crystal; space group; theory; remark; total magnetic moment [μB/formula unit]
monoclinic AlScLa2O6; P2_1/c; DFT-r2SCAN; -; 0.00
Fe3CoS6; R-3; N12; another spin order may be lower; 2.42
HoPdSb; Pnma; DFT-r2SCAN; 4f moments left out; 0.00
Sr4Fe3IrSi4; Pm; r²SCAN+rVV10; -; 0.00
orthorhombic SnZnS2; Pnma; HSE06+D3; -; 0.00
orthorhombic VSrB3O7; Cmme; DFT-r2SCAN; another spin order may be lower; 2.00
GdYAs2; R-3m; DFT-PBE; -; 6.97
monoclinic Sn2Ti5; C2/m; DFT-r2SCAN; -; 0.00
trigonal RuSrTeO6; P312; DFT-r2SCAN; other calculations of this phase find no net moment; 2.00
orthorhombic SnSr3Se4; Cmmm; r²SCAN+rVV10; -; 0.00
orthorhombic AgCoFe2; Pmmm; DFT-r2SCAN; another spin order may be lower; 7.62
orthorhombic AuZn2CsSe3; P222_1; DFT-r2SCAN; -; 0.00
monoclinic CuBi3O6; P2/m; r²SCAN+U; -; 0.00
tetragonal Nb2CsHO5; I4_1md; PBE0; -; 0.00
cubic Mn2WTi; Fm-3m; DFT-r2SCAN; -; 0.00
trigonal VMoS2Te2; P3m1; r²SCAN+rVV10; another spin order may be lower; 0.91
L12 Rh3Th; -; DFT (LDA); -; 0.00
trigonal Pr10Si6O22CN4; P3; DFT-r2SCAN; 4f moments left out; 0.00
trigonal IrRbPoO6; P312; DFT (LDA); other calculations of this phase find no net moment; 1.97
rhombohedral Ga2MgN2; R-3m; DFT-HSE06; -; 0.00
trigonal NaLi5C3O9; P3_1; DFT-HSE06; -; 0.00
Cs2TlPBr6; Fm-3m; DFT-r2SCAN; -; 0.00
monoclinic GaMg3N3; P2/m; HSEsol; -; 0.00
monoclinic TlCsSe; C2/m; r²SCAN+rVV10; -; 0.00